Simulation summary

Ti3Cu4 on top of InAlAs2 (001) was studied in r2SCAN with HSE06 band edges (remark: this method failed its lab check), where its electron Schottky barrier equals 0.39 eV and its hole Schottky barrier equals 0.97 eV.

rutile-type iridium oxide (100) deposited on trirutile zinc antimonate (100) was studied in r2SCAN+rVV10 with HSE06 band edges (remark: this method failed a lab check: a barrier's change between two metals on one substrate), where its electron Schottky barrier equals -0.000593 eV and its hole Schottky barrier equals 2.81 eV.

Within DFT-HSE06, interfacial S occupying the Si site in the C54-TiSi2(311)/Si(111) contact (at a coverage of 1.3 × 10¹⁴ atoms cm⁻²) (remark: a lone dopant may differ; an idealized interface; the same calculation in r2SCAN failed its lab check) is found to have an n-type Schottky barrier Φ_Bn of 0.39 eV and a hole Schottky barrier height of 0.76 eV.

Within r2SCAN with HSE06 band edges, molybdenum monoboride on top of Ga2AsP (001) (remark: this method failed its lab check) is found to have an electron Schottky barrier of 1.10 eV and a hole Schottky barrier of 0.70 eV.

P21/c Co2Al9(101) on Cmcm KCuO2(110) was studied in r2SCAN+rVV10 with HSE06 band edges (remark: this method failed a lab check: a barrier's change between two metals on one substrate), where its electron Schottky barrier equals 0.488 eV and its hole Schottky barrier equals 2.45 eV.

Pm-3m MgAu(111) on Cmcm La3TaO7(110) was studied in r2SCAN+rVV10 with HSE06 band edges (remark: this method failed a lab check: a barrier's change between two metals on one substrate), where its electron Schottky barrier equals 1.36 eV and its hole Schottky barrier equals 3.57 eV.

amorphous Hf0.8La0.2O1.9 on GaN was studied in r2SCAN with hybrid band edges (remark: a learned potential made the glass; this method failed a lab check: barrier for electrons), where its conduction-edge offset (insulator relative to the semiconductor) equals 1.92 eV.

Within r2SCAN with hybrid band edges, a-Zr0.8Ta0.2O2.1 on monolayer tungsten diselenide (remark: a learned potential made the glass; this method failed its lab check) is found to have a conduction-edge offset (insulator relative to the semiconductor) of 0.844 eV and a valence-edge offset (hole barrier) of 2.943 eV.

Within r2SCAN with hybrid band edges, a-Be0.9Ta0.1O1.15 on 4H-SiC (remark: a learned potential made the glass; this method failed a lab check: barrier for electrons) is found to have a conduction-edge offset (insulator relative to the semiconductor) of 1.791 eV.

erbium antimonide on top of gallium nitride (000-1) was studied in r2SCAN with HSE06 band edges (remark: this method failed its lab check; 4f levels left out), where its electron Schottky barrier equals 0.24 eV and its hole Schottky barrier equals 2.91 eV.

Within DFT-HSE06, carbon replacing silicon at the interface between WSi2(110) and Si(111) (at a coverage of 1.95 × 10¹⁴ atoms cm⁻²) (remark: a lone dopant may differ; an idealized interface; the same calculation in r2SCAN failed its lab check) is found to have an n-type Schottky barrier Φ_Bn of 0.88 eV and a hole Schottky barrier height of 0.28 eV.

fcc copper (111) deposited on C54 RuAl2 (111) was studied in r2SCAN+rVV10 with HSE06 band edges (remark: this method failed a lab check: a barrier's change between two metals on one substrate), where its electron Schottky barrier equals 0.90 eV and its hole Schottky barrier equals -0.31 eV.

orthorhombic titanium monosilicide (110) deposited on cubic barium oxide (100) was studied in r2SCAN+rVV10 with HSE06 band edges (remark: this method failed a lab check: a barrier's change between two metals on one substrate), where its electron Schottky barrier equals 0.229 eV and its hole Schottky barrier equals 3.00 eV.

Fm-3m Co2FeAl(100) on P4/nmm BaHfN2(001) was studied in r2SCAN+rVV10 with HSE06 band edges (remark: this method failed a lab check: a barrier's change between two metals on one substrate), where its electron Schottky barrier equals 0.34 eV and its hole Schottky barrier equals 1.80 eV.

copper (001) deposited on yttrium oxide (110) (bixbyite type) was studied in r2SCAN+rVV10 with HSE06 band edges, where its electron Schottky barrier equals 2.28 eV.

hexagonal tungsten mononitride (0001) deposited on orthorhombic indium phosphate (001) was studied in r2SCAN+rVV10 with HSE06 band edges (remark: this method failed a lab check: a barrier's change between two metals on one substrate), where its electron Schottky barrier equals 1.49 eV and its hole Schottky barrier equals 3.04 eV.

Within r2SCAN+rVV10 with HSE06 band edges, fcc cobalt (110) deposited on cubic gallium antimonide (110) (remark: this method failed a lab check: a barrier's change between two metals on one substrate) is found to have an electron Schottky barrier of 0.52 eV and a hole Schottky barrier of 0.09 eV.

tantalum nitride (10-11) [P-62m] deposited on orthorhombic barium carbonate (101) was studied in r2SCAN+rVV10 with HSE06 band edges (remark: this method failed a lab check: a barrier's change between two metals on one substrate), where its electron Schottky barrier equals 1.54 eV and its hole Schottky barrier equals 4.73 eV.

gold on top of silicon (110) was studied in r2SCAN with HSE06 band edges, where its electron Schottky barrier equals 0.72 eV and its hole Schottky barrier equals 0.40 eV. In experiments on Au on Si, the Schottky barrier for electrons is 0.79 eV (n-type, approximate typical value) and the Schottky barrier for holes is 0.34 eV (300 K).

P-6m2 WC(10-10) on Immm LiC(011), fit 2 was studied in r2SCAN+rVV10 with HSE06 band edges (remark: this method failed a lab check: a barrier's change between two metals on one substrate), where its electron Schottky barrier equals 2.92 eV and its hole Schottky barrier equals 1.72 eV.

Within r2SCAN with HSE06 band edges, SrVO3 on top of gallium nitride (10-10) (remark: this method failed its lab check) is found to have an electron Schottky barrier of 1.05 eV and a hole Schottky barrier of 2.10 eV.

Within r2SCAN+rVV10 with HSE06 band edges, TiAl(101) on MgAl2O4(001) (spinel structure) is found to have an electron Schottky barrier of 2.57 eV.

TiNi2Ga on top of α-Ga2O3 (0001) was studied in r2SCAN with HSE06 band edges (remark: this method failed its lab check), where its electron Schottky barrier equals 0.61 eV and its hole Schottky barrier equals 4.02 eV.

hexagonal zinc (0001) deposited on titanium dioxide (101) [P42/mnm] was studied in r2SCAN+rVV10 with HSE06 band edges (remark: this method failed a lab check: a barrier's change between two metals on one substrate), where its electron Schottky barrier equals 0.44 eV and its hole Schottky barrier equals 2.94 eV.

fcc copper (100) deposited on NaCl-type sodium iodide (100) was studied in r2SCAN+rVV10 with HSE06 band edges (remark: this method failed a lab check: a barrier's change between two metals on one substrate), where its electron Schottky barrier equals 1.72 eV and its hole Schottky barrier equals 2.75 eV.

YRh on CdTe(001) was studied in r2SCAN with HSE06 band edges (remark: this method failed its lab check), where its electron Schottky barrier equals -0.03 eV and its hole Schottky barrier equals 1.28 eV.

amorphous Si0.8B0.2O0.76N0.76 on GaN was studied in r2SCAN with hybrid band edges (remark: a learned potential made the glass; this method failed a lab check: barrier for electrons), where its conduction-edge offset (insulator relative to the semiconductor) equals 3.245 eV.

hexagonal strontium (0001) deposited on t-HfO2 (101) was studied in r2SCAN+rVV10 with HSE06 band edges (remark: this method failed a lab check: a barrier's change between two metals on one substrate), where its electron Schottky barrier equals 0.94 eV and its hole Schottky barrier equals 5.37 eV.

Within r2SCAN+rVV10 with HSE06 band edges, C15 PrPt2 (111) deposited on indium monoselenide (0001) [P63/mmc] (remark: this method failed a lab check: a barrier's change between two metals on one substrate; 4f levels left out) is found to have an electron Schottky barrier of 0.774 eV and a hole Schottky barrier of 0.348 eV.

P4132 Mo3Al2C(110) on Fm-3m HfO2(110) was studied in r2SCAN+rVV10 with HSE06 band edges (remark: this method failed a lab check: a barrier's change between two metals on one substrate), where its electron Schottky barrier equals 1.32 eV and its hole Schottky barrier equals 4.11 eV.

H-phase Ti2AlN (0001) deposited on tetragonal silver hexafluorotantalate (001) was studied in r2SCAN+rVV10 with HSE06 band edges (remark: this method failed a lab check: a barrier's change between two metals on one substrate), where its electron Schottky barrier equals 1.06 eV and its hole Schottky barrier equals 4.14 eV.

Within r2SCAN+rVV10 with HSE06 band edges, monolayer platinum diselenide supported on rhodium (111) (remark: this method failed a lab check: a barrier's change between two contacts, against spectra) is found to have an electron Schottky barrier of 1.154 eV and a hole Schottky barrier of 0.587 eV.